Crystal  Space group  Method  Heat of formation [eV per atom]
lanthanum oxytelluride  I4/mmm  DFT (r2SCAN)  -3.30